{"compound": "Zr3Si2", "space_group": "P4/mbm, No. 127", "method": "r2SCAN", "heat of formation [eV per atom]": -0.93, "experiment": "formation enthalpy -385 kJ/mol (298 K)"}